DFT results

crystal; symmetry; method; result
Ca2IrGe3; Fmmm; r2SCAN meta-GGA; "unit cell volume (Z = 8) 1067 Å³; volume per atom 22.23 Å³"
MgSnTe; F4̄3m, no. 216; r2SCAN meta-GGA; "unit cell volume (12 atoms) 388.1 Å³; volume per atom 32.34 Å³"
NaLa₃Tl₄; Im3̄m, no. 229; r2SCAN meta-GGA; "unit cell volume 491.5 Å³; number of formula units Z 2; volume per atom 30.72 Å³"
Ag₂V₂F₁₅; P1̄, no. 2; r2SCAN+U; unit cell volume (Z = 1) 295.4 Å³
LiScSSe; P3m1, no. 156; GGA-PBEsol; unit cell volume (Z = 1) 81.80 Å³
LaZn₂; P6/mmm, no. 191; r2SCAN meta-GGA; "unit cell volume 68.12 Å³; number of formula units Z 1"
TiV2O4(OH)2; P21/c; r2SCAN+U; "unit cell volume 436.9 Å³; number of formula units Z 4"
trirutile CoTa₂O₆; -; GGA-PBE; unit cell volume (Z = 2) 210.4 Å³